DFT results

DFT-PBEsol gives Co2RhAl3 [Cmmm] a conventional cell volume (12 atoms) of 143.2 Å³. r2SCAN+rVV10 predicts that Sr3PtZn2Ge3 [P-6m2] has a unit cell volume of 217.4 Å³ and a number of atoms in the cell of 9. r2SCAN+U predicts that CsUBr5 [C2/c] has a unit cell volume (Z = 4) of 1135 Å³. DFT (r2SCAN) gives PdCu$_{2}$Ag intermetallic [No. 123] a unit cell volume (4 atoms) of 55.21 Å³ and a volume per atom of 13.80 Å³. r2SCAN+U gives KNaMoF$_{6}$ (potassium sodium molybdenum fluoride) [No. 163] a volume of the unit cell (Z = 2) of 309.2 Å³. r2SCAN+rVV10 predicts that SnWPt$_{2}$S$_{4}$Se$_{4}$ [No. 12] has a unit cell volume (Z = 2) of 515.5 Å³. DFT-PBEsol gives ordered Ge$_{0.5}$Si$_{0.5}$O$_{2}$ [No. 31] a conventional cell volume (12 atoms) of 103.6 Å³. DFT (r2SCAN) gives NaFeO2 [I-42d] a unit cell volume of 212.8 Å³, a number of formula units Z of 4 and a volume per atom of 13.30 Å³.